DFT results

PBEsol predicts that Ga<sub>3</sub>AsN<sub>2</sub> (#36) has a theoretical band gap of 1.28 eV.
r²SCAN predicts that Mn<sub>7</sub>InN<sub>2</sub> (#123) has a bulk modulus of 108 GPa.
r²SCAN gives Hf3Rh4Zn (R-3m) an interband ε2 (3 eV) of 14 and an interband ε2 (5 eV) of 15.
HSE06 gives KNaZn2Sb2 (P-3m1) a theoretical band gap of 1.45 eV.
HSE06 + SOC predicts that free carriers (electrons) in YCuOS (#129) has a highest power factor over relaxation time (300 K) of 2.5 ×10¹⁰ W/(m K² s), a highest power factor over relaxation time (600 K) of 7.4 ×10¹⁰ W/(m K² s) and a highest power factor over relaxation time (900 K) of 19 ×10¹⁰ W/(m K² s).
HSE06 gives BaSeBr (#71) a theoretical smallest direct gap of 2.906 eV.
r²SCAN predicts that AgMn(SeO<sub>4</sub>)<sub>2</sub> (#2) has a mean electron effective mass of 13.00 m_e.
r2SCAN+U predicts that BaNiPuO<sub>6</sub> (#15) has a largest spin moment within a sphere of 1.26 μB.
r²SCAN predicts that IrPtSi<sub>2</sub> (#26) has a lattice constant a of 3.546 Å, a lattice constant b of 6.047 Å, a lattice constant c of 5.459 Å, a density of 12.58 g/cm³ and a mean distance to the nearest neighbour of 2.403 Å.
r2SCAN + SOC predicts that PbAlF<sub>5</sub> (#87) has a valence spin splitting of 0.00 meV, a valence spin splitting coefficient α of 0.00 eV Å, a conduction spin splitting of 0.00 meV and a conduction spin splitting coefficient α of 0.00 eV Å.
r2SCAN+rVV10 predicts that amorphous La32Zr29Mg21Hf18 oxide (remark: a learned potential made the glass) has a Cahill-Pohl minimum thermal conductivity at 300 K of 0.91 W/(m K), a Cahill-Pohl minimum thermal conductivity at high temperature of 1.0 W/(m K), a longitudinal speed of sound of 5.19 km/s and a transverse speed of sound of 2.66 km/s.
MACE-MPA-0+D3(BJ) (machine-learned potential) gives B2 CaO a formation energy of -2.83 eV/atom. When CaO (lime, Fm-3m) is measured, the formation enthalpy is -3.2911 eV/atom (298 K, calorimetry).